r2SCAN run on AgCu2Se2 (space group P-421m) finished: cell volume = 189.4 Å³, number of atoms in the cell = 10, volume per atom = 18.94 Å³
PET-OMat-S (machine-learned potential) run on monoclinic TiPd2Ag4 (space group C2/m, No. 12) finished: volume of the unit cell = 233.4 Å³, number of formula units Z = 2
PBE+D3 run on Ag2HgSiTe4 (space group I-42m) finished: unit cell volume = 501.3 Å³, number of formula units Z = 2
LDA run on cubic BaFCl (space group F-43m, No. 216) finished: volume of the conventional unit cell (Z = 4) = 306.1 Å³
LDA run on tetragonal CaCdZn6S8 (space group P-42m, No. 111) finished: conventional cell volume = 328.9 Å³, number of atoms in the cell = 16
r²SCAN+rVV10 run on Ba2(PO4)I (space group Pbca) finished: volume of the conventional unit cell (Z = 8) = 1425 Å³
r2SCAN run on KCu6O8 (space group Pmmm) finished: unit cell volume (Z = 1) = 195.0 Å³
r²SCAN+D4 run on trigonal LiPt4Te4 (space group P-3m1, No. 164) finished: unit cell volume (9 atoms) = 199.3 Å³
r2SCAN run on monoclinic CsNaCuS3 (space group C2, No. 5) finished: unit-cell volume (24 atoms) = 719.5 Å³
r²SCAN+D3 run on Br (space group I4/mmm) finished: volume of the conventional unit cell (2 atoms) = 56.96 Å³, volume per atom = 28.48 Å³
rVV10 run on orthorhombic SrPbAsI (space group Pmm2, No. 25) finished: cell volume (Z = 1) = 185.8 Å³
r2SCAN run on orthorhombic Y2UN3 (space group Immm, No. 71) finished: cell volume (12 atoms) = 176.0 Å³, volume per atom = 14.67 Å³